Calculated properties

| Crystal | Space group | Method | Result |
|---|---|---|---|
| MgZnSe2 | R3m | r2SCAN+rVV10 | electron DOS effective mass 0.16 m_0; conduction-band effective DOS at 300 K 1.6e+18 per cm³; CB1–CB2 separation 1.95 eV; hole mass 0.86 m_0; m*_DOS,h 2.2 m_0; valence-band effective DOS at 300 K 8e+19 per cm³ |
| Co8Au | I4/mmm | r²SCAN | site-projected magnetic moment of Au 0.08 μB |